First-principles data

* FeMn$_{3}$B$_{4}$ (space group #6): PET-OMat-S (machine-learned potential) volume of the conventional unit cell (Z = 1) 66.34 Å³, volume per atom 8.293 Å³
* Sn$_{3}$Co$_{2}$ (space group #194): r²SCAN unit cell volume 183.3 Å³, number of atoms in the cell 10, volume per atom 18.33 Å³
* AlCu$_{6}$Ti (space group #25): vdW-DF-C09 cell volume 97.58 Å³, number of formula units Z 1
* Ag$_{4}$TeSe$_{5}$ (space group #87): GGA-PBEsol conventional cell volume 418.1 Å³, number of formula units Z 2